AuPd4B in C2/c by DFT-r2SCAN => σ_abs/V for a small spherical nanoparticle in water at λ = 400–700 nm 20 μm²/μm³, σ_abs/V for a small spherical nanoparticle in water at λ = 700–1350 nm 5.3 μm²/μm³
Y3RhCu2 in P4/mmm by DFT-r2SCAN => σ_abs/V for a small spherical nanoparticle in water at λ = 400–700 nm 27 μm²/μm³, σ_abs/V for a small spherical nanoparticle in water at λ = 700–1350 nm 7.2 μm²/μm³
LuCu6O8 in Fm-3m by DFT-r2SCAN => σ_abs/V for a small spherical nanoparticle in water at λ = 400–700 nm 17 μm²/μm³, σ_abs/V for a small spherical nanoparticle in water at λ = 700–1350 nm 10 μm²/μm³
Zr4RhGa in I422 by DFT-r2SCAN => σ_abs/V for a small spherical nanoparticle in water at λ = 400–700 nm 15 μm²/μm³, σ_abs/V for a small spherical nanoparticle in water at λ = 700–1350 nm 4.1 μm²/μm³
Ag3Ni2La4 in P2/m by DFT-r2SCAN => σ_abs/V for a small spherical nanoparticle in water at λ = 400–700 nm 22 μm²/μm³, σ_abs/V for a small spherical nanoparticle in water at λ = 700–1350 nm 5.9 μm²/μm³
Be12V in I4/mmm by DFT-r2SCAN => σ_abs/V for a small spherical nanoparticle in water at λ = 400–700 nm 14 μm²/μm³, σ_abs/V for a small spherical nanoparticle in water at λ = 700–1350 nm 6.1 μm²/μm³
La2Ag2GeSi in P-6m2 by DFT-r2SCAN => σ_abs/V for a small spherical nanoparticle in water at λ = 400–700 nm 17 μm²/μm³, σ_abs/V for a small spherical nanoparticle in water at λ = 700–1350 nm 4.3 μm²/μm³
CuMg3Ca in Cmmm by DFT-r2SCAN => σ_abs/V for a small spherical nanoparticle in water at λ = 400–700 nm 20 μm²/μm³, σ_abs/V for a small spherical nanoparticle in water at λ = 700–1350 nm 3.0 μm²/μm³
IrRh4Y5 in P4/mmm by DFT-r2SCAN => σ_abs/V for a small spherical nanoparticle in water at λ = 400–700 nm 24 μm²/μm³, σ_abs/V for a small spherical nanoparticle in water at λ = 700–1350 nm 5.5 μm²/μm³
CoDyC2 in Amm2 by DFT-r2SCAN => σ_abs/V for a small spherical nanoparticle in water at λ = 400–700 nm 12 μm²/μm³, σ_abs/V for a small spherical nanoparticle in water at λ = 700–1350 nm 8.2 μm²/μm³
GaCu2Ca in R-3m by DFT-r2SCAN => σ_abs/V for a small spherical nanoparticle in water at λ = 400–700 nm 39 μm²/μm³, σ_abs/V for a small spherical nanoparticle in water at λ = 700–1350 nm 3.0 μm²/μm³
InCa6O8 in Fm-3m by DFT-r2SCAN => σ_abs/V for a small spherical nanoparticle in water at λ = 400–700 nm 6.5 μm²/μm³, σ_abs/V for a small spherical nanoparticle in water at λ = 700–1350 nm 2.7 μm²/μm³
Zr5Sb in Cmmm by DFT-r2SCAN => σ_abs/V for a small spherical nanoparticle in water at λ = 400–700 nm 14 μm²/μm³, σ_abs/V for a small spherical nanoparticle in water at λ = 700–1350 nm 5.0 μm²/μm³
AlZnCuCa in R3m by DFT-r2SCAN => σ_abs/V for a small spherical nanoparticle in water at λ = 400–700 nm 29 μm²/μm³, σ_abs/V for a small spherical nanoparticle in water at λ = 700–1350 nm 5.9 μm²/μm³
Sc5Ni2 in Ibam by DFT-r2SCAN => σ_abs/V for a small spherical nanoparticle in water at λ = 400–700 nm 15 μm²/μm³, σ_abs/V for a small spherical nanoparticle in water at λ = 700–1350 nm 5.0 μm²/μm³
AlAu2AgSr in I-4m2 by DFT-r2SCAN => σ_abs/V for a small spherical nanoparticle in water at λ = 400–700 nm 30 μm²/μm³, σ_abs/V for a small spherical nanoparticle in water at λ = 700–1350 nm 4.6 μm²/μm³
Ga4Ir4Ca3 in I-43m by DFT-r2SCAN => σ_abs/V for a small spherical nanoparticle in water at λ = 400–700 nm 26 μm²/μm³, σ_abs/V for a small spherical nanoparticle in water at λ = 700–1350 nm 6.2 μm²/μm³
Fe3MoTi4 in P4/mmm by DFT-r2SCAN => σ_abs/V for a small spherical nanoparticle in water at λ = 400–700 nm 8.2 μm²/μm³, σ_abs/V for a small spherical nanoparticle in water at λ = 700–1350 nm 3.6 μm²/μm³
Cu2Pd2P in Ccc2 by DFT-r2SCAN => σ_abs/V for a small spherical nanoparticle in water at λ = 400–700 nm 14 μm²/μm³, σ_abs/V for a small spherical nanoparticle in water at λ = 700–1350 nm 6.9 μm²/μm³
ordered Ni3Sn0.5Ge0.5 in P4/mmm by DFT-r2SCAN => σ_abs/V for a small spherical nanoparticle in water at λ = 400–700 nm 20 μm²/μm³, σ_abs/V for a small spherical nanoparticle in water at λ = 700–1350 nm 2.5 μm²/μm³
ZrCo2Zn in P4/mmm by DFT-r2SCAN => σ_abs/V for a small spherical nanoparticle in water at λ = 400–700 nm 11 μm²/μm³, σ_abs/V for a small spherical nanoparticle in water at λ = 700–1350 nm 4.0 μm²/μm³
PtRhMg in Imma by DFT-r2SCAN => σ_abs/V for a small spherical nanoparticle in water at λ = 400–700 nm 15 μm²/μm³, σ_abs/V for a small spherical nanoparticle in water at λ = 700–1350 nm 3.2 μm²/μm³
CoMn5 in P4/mmm by DFT-r2SCAN => σ_abs/V for a small spherical nanoparticle in water at λ = 400–700 nm 14 μm²/μm³, σ_abs/V for a small spherical nanoparticle in water at λ = 700–1350 nm 7.3 μm²/μm³
Al3CuRh4 in R-3m by DFT-r2SCAN => σ_abs/V for a small spherical nanoparticle in water at λ = 400–700 nm 16 μm²/μm³, σ_abs/V for a small spherical nanoparticle in water at λ = 700–1350 nm 6.1 μm²/μm³
AlAu5Pd6 in Cmmm by DFT-r2SCAN => σ_abs/V for a small spherical nanoparticle in water at λ = 400–700 nm 20 μm²/μm³, σ_abs/V for a small spherical nanoparticle in water at λ = 700–1350 nm 4.8 μm²/μm³
AuCa3N in Pm-3m by DFT-r2SCAN => σ_abs/V for a small spherical nanoparticle in water at λ = 400–700 nm 19 μm²/μm³, σ_abs/V for a small spherical nanoparticle in water at λ = 700–1350 nm 25 μm²/μm³
AuIrSr2C in P4/mmm by DFT-r2SCAN => σ_abs/V for a small spherical nanoparticle in water at λ = 400–700 nm 26 μm²/μm³, σ_abs/V for a small spherical nanoparticle in water at λ = 700–1350 nm 5.9 μm²/μm³
TaNb12Rh3 in Pmmm by DFT-r2SCAN => σ_abs/V for a small spherical nanoparticle in water at λ = 400–700 nm 9.9 μm²/μm³, σ_abs/V for a small spherical nanoparticle in water at λ = 700–1350 nm 2.7 μm²/μm³
SrLaRh in R-3m by r2SCAN+rVV10 => σ_abs/V for a small spherical nanoparticle in water at λ = 400–700 nm 20 μm²/μm³, σ_abs/V for a small spherical nanoparticle in water at λ = 700–1350 nm 7.7 μm²/μm³
AuCu4Pd3 in P4/mmm by DFT-r2SCAN => σ_abs/V for a small spherical nanoparticle in water at λ = 400–700 nm 20 μm²/μm³, σ_abs/V for a small spherical nanoparticle in water at λ = 700–1350 nm 4.4 μm²/μm³
In2AgTi in P4/mmm by DFT-r2SCAN => σ_abs/V for a small spherical nanoparticle in water at λ = 400–700 nm 11 μm²/μm³, σ_abs/V for a small spherical nanoparticle in water at λ = 700–1350 nm 5.2 μm²/μm³
AlIrPa in P-62m by DFT-r2SCAN => σ_abs/V for a small spherical nanoparticle in water at λ = 400–700 nm 11 μm²/μm³, σ_abs/V for a small spherical nanoparticle in water at λ = 700–1350 nm 4.5 μm²/μm³